Simulation summary

Compound, Symmetry, Functional, Unit cell volume (hexagonal axes) [Å³], Number of formula units Z
GeSi5Sn4, R3m, GGA-PBEsol, 772.3, 3